r2SCAN + spin-orbit coupling gives beta-SnB4O7 a hole-band spin splitting of 0.00 meV and a conduction-band spin splitting of 0.00 meV.

r²SCAN predicts that NiSc3Ge3 (C2/m, monoclinic) has a g(EF) of 0.44 per eV per atom.

r²SCAN predicts that RuY8 (P-62m, hexagonal) has a theoretical density of 4.97 g/cm^3.

HSE06 + spin-orbit coupling gives the junction between Al0.0625Ga0.9375As0.0625Sb0.9375 and AlSb on a (001) GaSb substrate a conduction-band edge of AlSb above that of Al0.0625Ga0.9375As0.0625Sb0.9375 of 0.497 eV, a valence-band edge of Al0.0625Ga0.9375As0.0625Sb0.9375 above that of AlSb of 0.397 eV, a calculated band gap of Al0.0625Ga0.9375As0.0625Sb0.9375 of 0.563 eV and a calculated band gap of AlSb of 1.456 eV.

HSE12+SOC predicts that Sn3Ge (I-42d) (on the lattice of Sn3Pb) has a density of states N(E) averaged over approximately EF ± 0.2 eV of 0.462 states/eV per atom.

r²SCAN predicts that TiZnNa2O4 (I-4, tetragonal) has a convex hull distance ΔE_hull of 30 meV atom⁻¹, an E_coh per atom of 4.83 eV/atom and a theoretical density of 3.41 g/cm^3.

r2SCAN + spin-orbit coupling gives AuBaSeF (Cmme, orthorhombic) a hole-band spin splitting of 0.00 meV, a valence-band spin-splitting strength αv of 0.00 eV Å, a conduction-band spin splitting of 0.00 meV and a conduction-band spin-splitting coefficient α of 0.00 eV Å.

r²SCAN predicts that GaHg2AgSe4 (I-42m, tetragonal) has an average volume per atom of 27.2 Å³ per atom.